DFT results

## Zn-substituted AuPb2 (6 of 16 Pb sites)
r2SCAN results
remark: it fails the test of stability
volume change on forming from the elements: 3.11 %
heat of formation: -0.0688 eV/atom
energy above competing phases: 0.0624 eV/atom

## CuAl with Pt on 2 of 10 Cu sites and Bi on 2 of 10 Al sites
r2SCAN results
remark: it fails the test of stability
volume change on forming from the elements: -3.40 %
heat of formation: -0.239 eV/atom
energy above competing phases: 0.19 eV/atom

## Ag-substituted Ni3Sn4 (2 of 9 Ni sites)
r2SCAN results
volume change on forming from the elements: -9.31 %
heat of formation: -0.164 eV/atom
energy above competing phases: 0.029 eV/atom

## Pb-substituted AuSn4 (6 of 16 Sn sites)
r2SCAN results
volume change on forming from the elements: 1.44 %
heat of formation: -0.0635 eV/atom
energy above competing phases: 0.039 eV/atom

## Au8Al3 alloyed with Pt at 13 of 32 Au positions and Ga at 1 of 12 Al positions
r2SCAN results
remark: it fails the test of stability
volume change on forming from the elements: -1.81 %
heat of formation: -0.474 eV/atom
energy above competing phases: 0.12 eV/atom

## Ag3In with Fe on 7 of 15 Ag sites
r2SCAN results
remark: it fails the test of stability
volume change on forming from the elements: -5.56 %
heat of formation: 0.134 eV/atom
energy above competing phases: 0.17 eV/atom

## Cu6Sn5 alloyed with Ag at 2 of 12 Cu positions and Zn at 4 of 10 Sn positions
r2SCAN results
remark: it fails the test of stability
volume change on forming from the elements: -0.88 %
heat of formation: 0.0017 eV/atom
energy above competing phases: 0.0692 eV/atom

## PtSn4 with Sb on 5 of 16 Sn sites
r2SCAN results
remark: it fails the test of stability
volume change on forming from the elements: -6.36 %
heat of formation: -0.2438 eV/atom
energy above competing phases: 0.0860 eV/atom

## Ni13In9 IMC
r2SCAN results
volume change on forming from the elements: -14.6 %
heat of formation: -268 kJ/mol
energy above competing phases: 119 kJ/mol

## Pb-substituted Ni2Al3 (2 of 12 Al sites)
r2SCAN results
remark: it fails the test of stability
volume change on forming from the elements: -5.00 %
heat of formation: -0.455 eV/atom
energy above competing phases: 0.13 eV/atom

## NiBi3 IMC
r2SCAN results
volume change on forming from the elements: -8.64 %
heat of formation: 10.00 kJ/mol
energy above competing phases: 10.0 kJ/mol
Young's modulus: 25.3 GPa
bulk modulus: 22 GPa
shear modulus: 10 GPa

## Pt-substituted Ni2Ga3 (2 of 8 Ni sites)
r2SCAN results
volume change on forming from the elements: -11.56 %
heat of formation: -0.4681 eV/atom
energy above competing phases: 0.0146 eV/atom

## NiBi
r2SCAN results
volume change on forming from the elements: -18.8 %
heat of formation: 4.54 kJ/mol
energy above competing phases: 4.6 kJ/mol
Young's modulus: 111 GPa
bulk modulus: 102 GPa
shear modulus: 42 GPa

## Ni2In3 alloyed with Pt at 3 of 8 Ni positions and Pb at 5 of 12 In positions
r2SCAN results
remark: it fails the test of stability
volume change on forming from the elements: -5.61 %
heat of formation: -0.145 eV/atom
energy above competing phases: 0.16 eV/atom

## Ni-substituted PtSn (5 of 10 Pt sites)
r2SCAN results
volume change on forming from the elements: -7.99 %
heat of formation: -0.495 eV/atom
energy above competing phases: -0.024 eV/atom

## Au-substituted NiSn (1 of 10 Ni sites)
r2SCAN results
volume change on forming from the elements: -9.58 %
heat of formation: -0.261 eV/atom
energy above competing phases: 0.0038 eV/atom